orthorhombic Si2Se (Cmcm) was studied in r²SCAN+rVV10, where its cell volume V equals 274.1 Å³ and its number of atoms in the cell equals 12.
Within MACE-MPA-0 (machine-learned potential), cubic PtPdCu2 (Fm-3m) is found to have a cell volume V (16 atoms) of 220.6 Å³.
Within MACE-MPA-0 (machine-learned potential), orthorhombic CrMoRu (Imma) is found to have a cell volume V of 166.0 Å³ and a number of formula units Z of 4.
Within r2SCAN, Zr5O2N4 (C2/m) is found to have a cell volume V of 279.8 Å³ and a number of atoms in the cell of 22.
Within BLYP, Mg3AlGaS6 (R3m) is found to have a cell volume V (hexagonal axes, 33 atoms) of 754.2 Å³.
Within r²SCAN+D4, Cd3AsCl3 (Pm) is found to have a cell volume V (Z = 1) of 207.7 Å³ and a volume per atom of 29.67 Å³.
Within PBEsol, triclinic InSbSe4 (P-1) is found to have a cell volume V of 603.6 Å³ and a number of formula units Z of 4.
cubic ZrS2 (Fd-3m) was studied in WC, where its cell volume V equals 1092 Å³, its number of atoms in the cell equals 48 and its volume per atom equals 22.76 Å³.